Within HSE06, interstitial Cl (Clᵢ) in melt-quenched amorphous La₂Hf₂O₇ (remark: this method failed its lab check; a learned potential made the glass) is found to have a site-to-site spread (1σ) of the (0/-1) transition level above the valence band maximum of 0.31 eV.

Within HSE06, Sn on Hf's site in amorphous HfO2 (remark: this method failed its lab check; a learned potential made the glass; the carrier often lies away from the defect) is found to have a site-to-site spread (1σ) of the (+1/0) transition level above the valence band maximum of 0.23 eV.

Within HSE06, Ca on Ti's site in amorphous TiO2 (remark: this method failed its lab check; a learned potential made the glass) is found to have a site-to-site spread (1σ) of the (0/-1) transition level above the valence band maximum of 0.27 eV, a site-to-site spread (1σ) of the (-1/-2) transition level above the valence band maximum of 0.28 eV and a site-to-site spread (1σ) of the (0/-2) transition level above the valence band maximum of 0.09 eV.

Within HSE06, Fe on Si's site in amorphous Si3N4 (remark: this method failed its lab check in oxides; a learned potential made the glass; the carrier often lies away from the defect) is found to have a site-to-site spread (1σ) of the (0/-1) transition level above the valence band maximum of 0.08 eV and a site-to-site spread (1σ) of the (-2/-3) transition level above the valence band maximum of 0.14 eV.

Within HSE06, B on Al's site in amorphous Al2O3 (remark: this method failed its lab check; a learned potential made the glass; often metastable; the carrier often lies away from the defect) is found to have a site-to-site spread (1σ) of the (0/-1) transition level above the valence band maximum of 0.17 eV.

Within HSE06, As on Ga's site in amorphous InGaZnO4 (remark: this method failed its lab check; a learned potential made the glass) is found to have a site-to-site spread (1σ) of the (+1/0) transition level above the valence band maximum of 0.34 eV and a site-to-site spread (1σ) of the (+2/0) transition level above the valence band maximum of 0.30 eV.

Within HSE06, Zr-site Pt (PtZr) in melt-quenched amorphous ZrO₂ (remark: this method failed its lab check; a learned potential made the glass) is found to have a site-to-site spread (1σ) of the (-2/-4) transition level above the valence band maximum of 0.31 eV.

Within HSE06, La-site Ga (GaLa) in melt-quenched amorphous La₂O₃ (remark: this method failed its lab check; a learned potential made the glass) is found to have a site-to-site spread (1σ) of the (0/-1) transition level above the valence band maximum of 0.27 eV, a site-to-site spread (1σ) of the (-1/-2) transition level above the valence band maximum of 0.49 eV and a site-to-site spread (1σ) of the (0/-2) transition level above the valence band maximum of 0.19 eV.

Within HSE06, interstitial F (Fᵢ) in melt-quenched amorphous Al₂HfO₅ (remark: this method failed its lab check; a learned potential made the glass) is found to have a site-to-site spread (1σ) of the (0/-1) transition level above the valence band maximum of 0.21 eV.

Within HSE06, Ta-site Nb (NbTa) in melt-quenched amorphous Ta₂O₅ (remark: this method failed its lab check; a learned potential made the glass) is found to have a site-to-site spread (1σ) of the (+1/0) transition level above the valence band maximum of 0.16 eV and a site-to-site spread (1σ) of the (0/-1) transition level above the valence band maximum of 0.15 eV.

La on Zr's site in amorphous Zr2Al2O7 was studied in HSE06 (remark: this method failed its lab check; a learned potential made the glass; the carrier often lies away from the defect), where its site-to-site spread (1σ) of the (0/-1) transition level above the valence band maximum equals 0.22 eV.